When K2Ge(OH)6 in R-3, no. 148 is calculated with HSE, the calculated least direct gap is 6.27 eV and the calculated band gap with spin-orbit coupling is 6.27 eV.